Simulation summary

Ti3MoSi4 (space group Pmmm), -1.5% biaxial strain in the (001) plane
functional: DFT (r2SCAN)
maximum first-shell bond length around titanium: 2.875 Å
strain perpendicular to the (001) plane: 1.557 %